Computed values

When monoclinic W₂MoGeSi₅ in Cm, monoclinic is calculated with PET-OMat-S (machine-learned potential), the volume of the unit cell (18 atoms) is 250.5 Å³. We ran DFT-PBEsol on orthorhombic CdMgCa in Imma, orthorhombic and found that its volume of the unit cell is 304.9 Å³ and its number of formula units Z is 4. When rhombohedral Cu₃Co in R3̄m, rhombohedral is calculated with DFT-r2SCAN, the volume of the unit cell (hexagonal axes) is 136.0 Å³ and the number of atoms in the cell is 12. We ran r²SCAN+U on LiIn2CrF6 in Fm-3m and found that its volume of the unit cell (40 atoms) is 550.4 Å³. We ran PBE+U on zinc-blende CuCl in F-43m and found that its volume of the unit cell (8 atoms) is 162.4 Å³. We ran DFT-HSE06 on tetragonal ZnPd₆Hf in P4/mmm, tetragonal and found that its volume of the unit cell is 122.5 Å³ and its number of atoms in the cell is 8. We ran DFT (LDA) on cubic lead hafnate in Pm3̄m, cubic and found that its volume of the unit cell (5 atoms) is 67.88 Å³. When trigonal NiAl in P3̄m1, trigonal is calculated with DFT-PBEsol, the volume of the unit cell is 50.50 Å³ and the number of atoms in the cell is 4. When Sn2Si5C in P-42m is calculated with PET-OMat-S (machine-learned potential), the volume of the unit cell is 164.3 Å³ and the number of atoms in the cell is 8. We ran r²SCAN+rVV10 on triclinic C₃₂H₃₆Cl₂N₄O₄Ru in P1̄, triclinic and found that its volume of the unit cell (Z = 1) is 733.1 Å³ and its volume per atom is 9.280 Å³. When monoclinic Tl₃Fr₂Br₅ in C2/m, monoclinic is calculated with r²SCAN+rVV10, the volume of the unit cell is 828.4 Å³ and the number of formula units Z is 2. When orthorhombic Ag₂GeS₃ in Cmc2₁, orthorhombic is calculated with r²SCAN+rVV10, the volume of the unit cell is 526.6 Å³ and the number of atoms in the cell is 24.